[r²SCAN+D4] wurtzite InP [P63mc]: unit cell volume (4 atoms) = 101.9 Å³
[r2SCAN meta-GGA] B2 AuZn: unit cell volume = 31.28 Å³, number of atoms in the cell = 2
[r²SCAN+U] Mo2O5 [C2/m]: unit cell volume = 416.6 Å³, number of formula units Z = 4
[r²SCAN+rVV10] V2SiSe5 [P-1]: unit cell volume (Z = 8) = 1471 Å³
[HSE06 hybrid DFT] Mo3GaC2 [P63/mmc]: unit cell volume = 146.2 Å³, number of atoms in the cell = 12
[r2SCAN meta-GGA] Ag2GeTeO6 [P-31c]: unit cell volume (Z = 2) = 256.6 Å³
[SevenNet-l3i5 (machine-learned potential)] SmCo2Al3 [P6/mmm]: unit cell volume (Z = 1) = 96.80 Å³
[DFT (PBE)] CdZnO2 [R3m]: unit cell volume (hexagonal axes) = 175.3 Å³, number of formula units Z = 3
[vdW-DF3-opt1] W2Mo4RuIr [Pmmm]: unit cell volume = 122.1 Å³, number of atoms in the cell = 8, volume per atom = 15.26 Å³
[HSE06 hybrid DFT] Ag4As2O5 [Pnna]: unit cell volume = 770.4 Å³, number of atoms in the cell = 44
[DFT-LDA] gamma-TiCu: unit cell volume = 53.27 Å³, number of atoms in the cell = 4
[r2SCAN meta-GGA] Mo36N19 [C2/m]: unit cell volume (Z = 2) = 1306 Å³
[r2SCAN meta-GGA] PdZr2O5 [Cmmm]: unit cell volume = 236.2 Å³, number of formula units Z = 2, volume per atom = 14.76 Å³
[PET-OMAD-S (machine-learned potential)] La2ScInO6 [P21/c]: unit cell volume (20 atoms) = 275.1 Å³
[r2SCAN meta-GGA] K7Nb(SO4)6 [R-3]: unit cell volume (hexagonal axes, Z = 3) = 1863 Å³
[r²SCAN+D4] α-GaGeTe: unit cell volume (hexagonal axes) = 507.8 Å³, number of atoms in the cell = 18